r²SCAN+rVV10 run on rhombohedral Fe3Se8 [R-3] finished: magnetic moment = 0.00 μB per formula unit
r²SCAN+rVV10 run on (H3O)UVO6 [P21/c] finished: magnetic moment = 0.00 μB per formula unit
r2SCAN meta-GGA run on tetragonal Nb11O13 [P4/mmm] finished: magnetic moment = 0.00 μB per formula unit
r2SCAN meta-GGA run on tetragonal MnLiAs [P4/nmm] finished: magnetic moment = 0.00 μB per formula unit
r2SCAN meta-GGA run on orthorhombic ZrBaRa2O5 [Ima2] finished: magnetic moment = 0.00 μB per formula unit
HSE06 hybrid DFT run on CaHfN2 [I41/amd] finished: magnetic moment = 0.00 μB per formula unit
DFT (PBE) run on orthorhombic VSrCsO4 [Cmcm] finished: magnetic moment = 0.00 μB per formula unit
r²SCAN+U run on trigonal MnCoF6 [P312] finished: magnetic moment = 6.0 μB per formula unit
r²SCAN+rVV10 run on rhombohedral AlGeTe3 [R-3] finished: magnetic moment = 0.00 μB per formula unit
B3LYP run on MgZnS2 [P-4m2] finished: magnetic moment = 0.00 μB per formula unit
r²SCAN+U run on trigonal MnCdTeO6 [P312] (remark: the magnetic order is undecided) finished: magnetic moment = 3.00 μB per formula unit
r2SCAN meta-GGA run on orthorhombic AlRhLu [Pnma] finished: magnetic moment = 0.00 μB per formula unit
r2SCAN meta-GGA run on tetragonal V16InBi15O64 [I-4m2] finished: magnetic moment = 0.00 μB per formula unit
DFT (PBEsol) run on tetragonal Al7Li [P4/mmm] finished: magnetic moment = 0.00 μB per formula unit
r²SCAN+U run on triclinic Mn2Li2OF6 [P-1] finished: magnetic moment = 8.00 μB per formula unit
r²SCAN+rVV10 run on trigonal Ca2OCl2 [P-3m1] finished: magnetic moment = 0.00 μB per formula unit